DFT results

| Formula | Space group | System | Functional | Work function [eV] |
|---|---|---|---|---|
| TiIrP | P-62m | (10-10) surface, 16.1 Å film | DFT (PBEsol) | 4.07 |
| tetragonal tantalum zinc boride (Ta4ZnB) | #124 | (102) facet | DFT (PBEsol) | 4.32 |
| tetragonal lanthanum silicide (La5Si3) | #140 | (101) facet, terminated by La over Si and La | r2SCAN meta-GGA | 2.46 |
| tetragonal calcium manganese iridium germanide (CaMnIrGe2) | #119 | (103) facet, terminated by half a plane of Mn over Ge | r2SCAN meta-GGA | 3.70 |
| tetragonal Pt-Ga-Sn compound Pt7Ga2Sn | #139 | (100) facet, 6.1 Å film | DFT (PBEsol) | 5.06 |
| tetragonal palladium germanide (Pd21Ge8) | #88 | (110) facet, terminated by Pd over Ge | r2SCAN meta-GGA | 4.60 |
| orthorhombic magnesium rhodium silicide (Mg2Rh3Si) | #65 | (132) facet | r2SCAN meta-GGA | 4.34 |
| hexagonal zirconium tin phosphide (Zr5Sn3P) | #193 | (0001) facet, terminated by Zr2P over Zr3Sn3 | r2SCAN meta-GGA | 3.26 |
| LaY2Sc2 | - | (101) film, about 12 Å thick (on the ordered crystal's own axes) | BEEF-vdW | 3.18 |
| La5Ti2O12 | C2/m | (100) surface, ending in LaTi2O4 over 4 O | r2SCAN meta-GGA | 3.71 |
| beta-tungsten oxide (W10O29) | - | (001) facet, terminated by O over O, WO, O, O, W, O and O | r2SCAN meta-GGA | 7.00 |
| tetragonal ordered Fe3Ga0.5Al0.5 | #123 | (100) facet, terminated by 4 Fe over Fe2GaAl | r2SCAN meta-GGA | 4.57 |
| Mn-Fe compound Mn3Fe | - | (0001) slab, about 12 Å thick ({0001} on the underlying hexagonal axes), with Sn for the outermost Fe | mBEEF | 4.47 |
| monoclinic Nb-Mo compound NbMo4 | #12 | (110) facet, terminated by Mo over Mo and Nb | r2SCAN meta-GGA | 4.21 |
| B2 PdCu | #221 | (111) facet, terminated by Cu over Pd | r2SCAN meta-GGA | 4.60 |
| tetragonal Heusler Rh2CoSb | - | (101) facet, terminated by Rh over Co | r2SCAN meta-GGA | 4.56 |
| Cr2TeO6 | - | (001) slab, about 9 Å thick, with Se for the outermost O | DFT-LDA | 4.91 |
| Ti3Zn2N | P4132 | (110) surface | DFT (PBEsol) | 3.90 |
| tetragonal ordered TiCoIrGa0.5Al0.5 | #115 | (001) facet, terminated by TiGa over CoIr | r2SCAN meta-GGA | 3.85 |
| rhombohedral Pd-Cu-Al compound Pd3CuAl4 | #146 | (11-20) facet, terminated by Al over PdAl | r2SCAN meta-GGA | 4.65 |
| Ca3AgIn2 | P4/mmm | (110) surface, 13.1 Å film | r²SCAN+SOC | 3.22 |
| NiGe4As2 | Pnma | (011) surface, no spin | r2SCAN meta-GGA | 4.74 |
| orthorhombic Nd-Ni-Ga compound NdNiGa | #62 | (210) facet, no spin | r2SCAN meta-GGA | 3.42 |
| orthorhombic Sc-Ir-Ag compound Sc3IrAg2 | #65 | (010) facet, terminated by Sc2IrAg over Sc2Ag2 | r2SCAN meta-GGA | 3.50 |